formula; space group; method; result
monoclinic S6 Sn2 Tl3 U1; No. 12; r2SCAN+rVV10; size of the spin moment per uranium atom with spin-orbit interaction included 1.12 μB
tetragonal Hf1 Sn1 V1; No. 129; r2SCAN; size of the spin moment per vanadium atom with spin-orbit interaction included 1.61 μB
cubic Mn4 Nb1 Ta1; No. 216; r2SCAN; "size of the spin moment per niobium atom with spin-orbit interaction included 0.21 μB; size of the spin moment per manganese atom with spin-orbit interaction included 2.44 μB"
monoclinic Fe1 Ir1 Rh3; No. 11; r2SCAN; size of the spin moment per iron atom with spin-orbit interaction included 3.29 μB
tetragonal Co1 Ga1 Pt6; No. 123; r2SCAN; size of the spin moment per cobalt atom with spin-orbit interaction included 2.40 μB
cubic Pu1 Sn3; No. 221; r2SCAN; size of the spin moment per plutonium atom with spin-orbit interaction included 5.00 μB
Ba2FeUS5; Cmc21; r2SCAN+rVV10; "size of the spin moment per iron atom with spin-orbit interaction included 3.20 μB; size of the spin moment per uranium atom with spin-orbit interaction included 1.71 μB"
tetragonal Br2 Cl4 Cs2 Re1; No. 139; r2SCAN+rVV10; size of the spin moment per rhenium atom with spin-orbit interaction included 1.79 μB
Cu3Cr3Te8; R-3m; r2SCAN; size of the spin moment per chromium atom with spin-orbit interaction included 3.06 μB
HfTi; Cmcm; r2SCAN; "size of the spin moment per titanium atom with spin-orbit interaction included 0.19 μB; total spin moment (SOC included) 0.16 μB per formula unit"
L21 Au2MnAl; -; r2SCAN; "size of the spin moment per manganese atom with spin-orbit interaction included 4.10 μB; total spin moment (SOC included) 4.14 μB per formula unit"
monoclinic Br6 Cr1 Li1 Tl2; No. 14; r2SCAN+U+rVV10; size of the spin moment per chromium atom with spin-orbit interaction included 2.90 μB
NaUTiO5; C2/c; r2SCAN+U; size of the spin moment per uranium atom with spin-orbit interaction included 0.83 μB
Hf2Co2Ir2ZnIn; P-4m2; r2SCAN; size of the spin moment per cobalt atom with spin-orbit interaction included 1.39 μB
monoclinic Am1 Be1 F6 Rb1; No. 11; r2SCAN; size of the spin moment per americium atom with spin-orbit interaction included 5.29 μB
rhombohedral Ga2 Ni1 O6 Sn1; No. 146; r2SCAN+U; size of the spin moment per nickel atom with spin-orbit interaction included 1.71 μB
cubic Cd1 K4 O12 Pu3; No. 229; r2SCAN; "size of the spin moment per plutonium atom with spin-orbit interaction included 1.81 μB; total spin moment (SOC included) 5.65 μB per formula unit"
tetragonal Cs4 O5 Pu1; No. 79; r2SCAN+U; size of the spin moment per plutonium atom with spin-orbit interaction included 1.73 μB
La2CeNiPt2Sn3; Amm2; r2SCAN; size of the spin moment per cerium atom with spin-orbit interaction included 0.93 μB
orthorhombic Cu1 K1 Pu2 S4; No. 63; r2SCAN; size of the spin moment per plutonium atom with spin-orbit interaction included 4.53 μB
tetragonal Ac2 Mn1 Ra1 S5; No. 140; r2SCAN+rVV10; size of the spin moment per manganese atom with spin-orbit interaction included 4.01 μB
rhombohedral Ir1 La2 O7 Rb2; No. 167; r2SCAN; size of the spin moment per iridium atom with spin-orbit interaction included 1.10 μB
orthorhombic Co1 Sc3 Sn2; No. 62; r2SCAN; size of the spin moment per cobalt atom with spin-orbit interaction included 1.21 μB
orthorhombic Fe3 Pt1; No. 71; r2SCAN; "size of the spin moment per iron atom with spin-orbit interaction included 3.00 μB; size of the spin moment per platinum atom with spin-orbit interaction included 0.53 μB; total spin moment (SOC included) 9.18 μB per formula unit"
monoclinic Au8 In2 Mn1; No. 12; r2SCAN; size of the spin moment per manganese atom with spin-orbit interaction included 4.21 μB
triclinic I6 In1 Mn1 Rb2; No. 2; r2SCAN+U+rVV10; size of the spin moment per manganese atom with spin-orbit interaction included 4.54 μB
chenite (Pb4Cu(SO4)2(OH)6); -; r2SCAN+U; "size of the spin moment per copper atom with spin-orbit interaction included 0.73 μB; total spin moment (SOC included) 1.00 μB per formula unit"
triclinic Br4 Cu1 K1 Tl1; No. 2; r2SCAN+U+rVV10; size of the spin moment per copper atom with spin-orbit interaction included 0.42 μB
monoclinic Br6 Cs1 Np1 Rb2; No. 14; r2SCAN+U; "size of the spin moment per neptunium atom with spin-orbit interaction included 3.65 μB; total spin moment (SOC included) 3.88 μB per formula unit"
monoclinic Ag1 O6 Pu1 Ru1; No. 15; r2SCAN+U; "size of the spin moment per silver atom with spin-orbit interaction included 0.24 μB; size of the spin moment per plutonium atom with spin-orbit interaction included 2.55 μB; size of the spin moment per ruthenium atom with spin-orbit interaction included 1.16 μB"
orthorhombic Cl8 Li2 Pu1 Tl1; No. 65; r2SCAN+rVV10; "size of the spin moment per plutonium atom with spin-orbit interaction included 4.46 μB; total spin moment (SOC included) 4.84 μB per formula unit"
tetragonal Cr1 Mo1 Ta2; No. 123; r2SCAN; "size of the spin moment per tantalum atom with spin-orbit interaction included 0.16 μB; size of the spin moment per chromium atom with spin-orbit interaction included 1.09 μB"